r2SCAN predicts that the dysprosium tungsten boride DyWB4 [Pbam, #55] has a highest phonon frequency of 889 cm-1, a mean phonon frequency of 465 cm-1, a Debye temperature of the mean phonon frequency of 893 K, a widest phonon gap of 101 cm-1, a zero point energy of 86.5 meV/atom and an isochoric specific heat at 298 K of 0.252 J/(g K).
r2SCAN predicts that the hafnium tin nitride Hf5Sn3N [P63/mcm, #193] has a plasma frequency of 2.60 eV, a rms Fermi velocity of 3.50 ×10⁵ m/s, a resistivity times mean free path of 27.2 ×10⁻¹⁶ Ω m², a lowest plasma frequency of 2.18 eV, a highest plasma frequency of 3.28 eV and a resistivity times mean free path along best axis of 18.2 ×10⁻¹⁶ Ω m².
r2SCAN gives the Rh-Pd-Sn compound RhPdSn [Pnma, #62] a width of hyperbolic range of 0.00 eV and a mean interband ε2 from 800 to 2500 nm of 35.
LDA gives the Cr-Zn compound Cr2Zn [I4/mmm, #139] (remark: not the ground state; doubtful) a lowest optical phonon at the zone centre (negative if imaginary) of 83.08 cm⁻¹.